First-principles data

formula; space group; method; bulk modulus B0 [GPa]
trigonal CoAgAl3; #156; PET-OMat-S (machine-learned potential); 111